First-principles data

YbCs2Cl4 (No. 139), +0.75% biaxial strain in the (001) plane / DFT (PBEsol) / lowest optical phonon frequency at Γ (imaginary shown as negative) 37.23 cm⁻¹
thortveitite-type Mn2P2O7 / hybrid DFT (HSE06) / maximum absolute site-projected moment within Mn spheres 4.27 Bohr magnetons
SrZnOTe (P63mc), electrons / HSE06 + spin-orbit coupling / thermopower at 900 K for a doping level of 1e+18 cm⁻³ -490 uV/K / thermopower at 900 K for a doping level of 1e+19 cm⁻³ -302 uV/K / thermopower at 900 K for a doping level of 1e+20 cm⁻³ -186 uV/K
U3CrRb2O12 (No. 166) / r2SCAN+U shifted to the HSE06 gap / refractive index perpendicular to the c axis at 589 nm 2.44 / refractive index nc at 589 nm 2.48
Ba7O6 (R-3) / r2SCAN+rVV10 / highest magnetic moment on any atom 0.03 Bohr magnetons / spontaneous magnetization 0.04 T / abs((N_↑ − N_↓)/(N_↑ + N_↓)) at EF 0.00 %
Y3C4 (No. 128) / DFT (r2SCAN) / root-mean-square displacement of Y along one axis at 298 K 0.067 angstrom / root-mean-square displacement of C along one axis at 298 K 0.085 angstrom
C18H14Cl2N2Pt (No. 15) / r2SCAN+rVV10 / formation energy relative to the convex hull 206 meV atom⁻¹ / cohesive energy 5.21 eV/atom / density ρ 2.26 g/cm^3 / formation energy per atom including spin-orbit coupling -0.074 eV/atom
CaTlTeI (No. 160) / r2SCAN+rVV10 shifted to the HSE06 gap / refractive index extrapolated to infinite wavelength 2.45 / optical permittivity ε_opt 6.00 / n at 589 nm 2.66 / optical birefringence (λ → ∞) 0.049 / birefringence Δn at 589 nm 0.053 / constringence 8.7